1. BiGaO3 (P4mm): r²SCAN electron effective mass m* 0.38 m0
2. AcON (#12): r²SCAN electron effective mass m* 1.00 m0
3. InAsSe₃ (#12), In-site Mg: DD-RSH-CAM (remark: further charges may be stable) acceptor ionization energy (0/−) 0.38 eV, charge-state transition level (0/−) under the CBM 0.83 eV
4. K₂InAlSe₄ (#82): HSE calculated band gap 2.9 eV
5. BaAgVS₄ (#11): r2SCAN+rVV10 electron effective mass for density of states calculations 1.7 m0, effective density of states for electrons at T = 300 K 5.8e+19 cm^-3, energy separation to the next conduction band 0.08 eV, valence-band hole effective mass 1.4 m0, mdh* 2.4 m0, valence band effective density of states Nv at 300 K 9.2e+19 cm^-3
6. GaO (#92), negative charge carriers (e⁻): HSE06 with spin–orbit coupling thermopower S with 1e+18 carriers/cm³ at 600 K -711 uV/K, thermopower S with 1e+19 carriers/cm³ at 600 K -513 uV/K, thermopower S with 1e+20 carriers/cm³ at 600 K -318 uV/K, thermopower S with 1e+21 carriers/cm³ at 600 K -146 uV/K
7. L21 NdAu₂In: r²SCAN real permittivity ε′ at 633 nm -15, imaginary dielectric function ε2(633 nm) 11
8. Ga₂SiTe (#115), temperature: 600, bands: hse06, carriers: electrons, doping: 19: strained cells' levels (r2SCAN, without spin-orbit coupling) electron deformation potential 1.6 eV
9. Ag₂AuZn₂ (#71): r²SCAN unscreened Drude plasma energy 7.90 eV, minimum Drude plasma frequency over polarization directions 7.04 eV, plasmonic quality factor −ε1/ε2 at 633 nm 1.3, solar absorptivity of the opaque material 21 %, T_vis of a 10 nm film 28 %, hyperbolic window width 0.00 eV
10. Au₄Al (#198): r²SCAN spectral reflectance R(λ) at 450 nm 66 %, spectral reflectance R(λ) at 550 nm 68 %, spectral reflectance R(λ) at 633 nm 70 %, spectral reflectance R(λ) at 650 nm 70 %
11. Ca₈N₄S (#216): r²SCAN static k value 15
12. RhCu₅Au₆ (#71): r²SCAN formation energy from the elements 0.0 eV/atom
13. Ta₂Ru₃Sn₂ (#160): r2SCAN with spin–orbit coupling (remark: The undoped crystal's own electrons and holes change the coefficient by 10 μV/K or more up to 10¹⁹ per cm³ at 600 K and up to 10¹⁹ at 900 K, and the second set's often at heavier doping and lower temperature too. Those values hang on the gap, and on giving electrons and holes the same relaxation time. HSE06 gives these bands a gap of 0.84 eV) undoped electrical conductivity over relaxation time along the a axis at 300 K 0.00027 ×10¹⁸ per Ω m s, undoped electrical conductivity over relaxation time along the a axis at 600 K 0.078 ×10¹⁸ per Ω m s, undoped electrical conductivity over relaxation time along the a axis at 900 K 0.67 ×10¹⁸ per Ω m s, ratio of c-axis electrical conductivity to relaxation time at 300 K without doping 0.00039 ×10¹⁸ per Ω m s, ratio of c-axis electrical conductivity to relaxation time at 600 K without doping 0.093 ×10¹⁸ per Ω m s, ratio of c-axis electrical conductivity to relaxation time at 900 K without doping 0.71 ×10¹⁸ per Ω m s
14. PuWC₂(1 0 0) surface (#62), C-terminated, with C and PuW beneath: r²SCAN mean in-plane tensile surface stress -3.6 N/m
15. wurtz-kesterite Cu₂ZnSiS₄: r²SCAN Kurtz–Perry effective second-harmonic generation coefficient dKP 10.1 pm/V, max. d_SHG (all polarizations parallel) 16.7 pm/V, Miller δ 0.053 pm/V
16. Pd7Ni (Fm-3m): PBEsol+DMFT largest long-lived d-shell local moment in the paramagnetic state 0.912 μB, maximum short-time (τ = 0) d-shell moment 1.037 μB
17. AlBP₂ (#156), 6 GPa: r²SCAN lowest Γ-point phonon frequency excluding acoustic modes (imaginary reported as negative) 128.5 1/cm
18. D022 NbAl₃, +1.5% [100]/[001] shear strain: MGGAC average DOS within approximately ±0.2 eV of the Fermi level 0.148 states/eV per atom
19. ZrCoGe₂ (#129): r²SCAN formation energy from the elements -0.5 eV/atom
20. Sr₆TeSe₃S₂ (#12): r2SCAN+rVV10 elastic constant C44 46.0 GPa, elastic constant C55 26.4 GPa, elastic constant C66 23.9 GPa, elastic constant C15 10.3 GPa, elastic constant C25 -5.4 GPa, elastic constant C35 -4.9 GPa
21. hexagonal La₂O₃, N-Zr pair (N_O–Zr_La): HSE (remark: the host may rearrange around N_O–Zr_La(+6); N_O–Zr_La(+6) may not be converged; the host may rearrange around N_O(+7); N_O(+7) may not be converged) pairing energy for Fermi level at the host's own trapped hole's level (isolated defects minus complex) -0.13 eV
22. ordered Cd₀.₅Zn₀.₅S (#26), p-type transport: HSE06 with spin–orbit coupling thermopower S with 1e+18 carriers/cm³ at 900 K 713 uV/K, thermopower S with 1e+19 carriers/cm³ at 900 K 515 uV/K, thermopower S with 1e+20 carriers/cm³ at 900 K 323 uV/K, thermopower S with 1e+21 carriers/cm³ at 900 K 154 uV/K
23. Sn₅Si₇ (#156): GGA-PBEsol formation energy from the elements 0.2 eV/atom
24. kukharenkoite-(Ce) (Ba₂Ce(CO₃)₃F): r2SCAN+U elastic constant C44 38.9 GPa, elastic constant C55 25.9 GPa, elastic constant C66 28.0 GPa, elastic constant C15 -7.6 GPa, elastic constant C25 -4.9 GPa, elastic constant C35 -2.9 GPa